DFT results

| Compound | Symmetry | Case | Method | Result |
|---|---|---|---|---|
| delafossite copper(I) gallium oxide | - | biaxially strained by +2% in the (0001) plane | PET-OMAD-S (machine-learned potential) | energy relative to the unstrained cell 7.182 meV/atom; mean in-plane stress, positive in tension 5.095 GPa |
| TiScO$_3$ | R3c | double counting: following, kelvin: 600 | PBEsol+DMFT at 600 K, paramagnetic | paramagnet's gap by DMFT 0.0 eV; mass enhancement by DMFT 3.1; electronic heat capacity coefficient γ by DMFT, per formula unit 38.2 mJ/(mol K²); paramagnet's largest lasting local moment along one axis by DMFT 0.8 μB; largest instantaneous local moment along one axis by DMFT 1.33 μB |
| SnCoHf | F$\bar{4}$3m | - | r2SCAN | largest atomic moment 1.01 μB; magnetisation 0.00 T; size of the spin polarisation at Fermi level 0.0 %; lead of parallel spins over the best other order -14.3 meV per magnetic atom |
| tin(IV) oxide | - | (100)-oriented slab, ~11 Å thick | HSE06 | calculated smallest direct gap 2.475 eV |